Ba3In4Ge2 (C2/m) by r2SCAN meta-GGA -> bulk modulus K 36 GPa
ScNi4Ge2 (P4_2/mnm) by r2SCAN meta-GGA -> N_3d(EF) of Sc in states/(eV·Sc atom) 1.06, N_3d(EF) of Ni in states/(eV·Ni atom) 0.93, N_4s(EF) of Ge in states/(eV·Ge atom) 0.034, N_4p(EF) of Ge in states/(eV·Ge atom) 0.56
zinc-blende Ge0.5Si0.5 by an estimate of the branch point (r2SCAN) -> EBP − E_VBM -0.17 eV
Nb6CoRu (Pm-3) by r2SCAN meta-GGA -> electric field gradient (EFG) Vzz at niobium nuclei 13.3 ×10²¹ V/m², Nb-site field-gradient asymmetry parameter 0.34, magnitude of e²qQ/h at the Nb site 103 MHz, highest zero-field quadrupole resonance frequency of the Nb nuclei 17.0 MHz, electric field gradient (EFG) Vzz at cobalt nuclei -0.60 ×10²¹ V/m², Co-site field-gradient asymmetry parameter 0.52
Fe3Al9Si (P6_3/mmc) by r2SCAN meta-GGA -> Néel temperature 298 K, molecular-field ordering temperature 405 K, magnon band width 240 meV
PdAuTe4 (P2/m) by r2SCAN+rVV10 -> mean net atomic charge of Pd from Bader analysis -0.14 e, mean net atomic charge of Au from Bader analysis -0.28 e, mean net atomic charge of Te from Bader analysis 0.11 e
HfPdAg (I4mm) by r2SCAN meta-GGA -> bulk modulus K 153 GPa
Ti3MoRu2 (Cmmm) by MS0 -> theoretical energy band gap 0.00 eV
TeS2 (C2), +2.25% shear strain between [001] and [010] by r2SCAN+D3(BJ) (remark: doubtful: it relaxed to a cell whose proportions differ from the given one's by over 8%) -> lowest ω_opt(Γ) (< 0 if imaginary) 127.6 cm⁻¹
Fe2OCl2 (Fddd) by HSE06 hybrid DFT -> largest sphere-integrated Fe moment magnitude 3.36 Bohr magnetons
Hg6TeS3Se2, nanosheet, +1.6% biaxial strain in its plane by DFT-LDA (remark: doubtful) -> ionisation energy 5.65 eV
C29H33BNO2P (P1) by r2SCAN + SOC -> r²SCAN energy gap with spin-orbit interaction 3.51 eV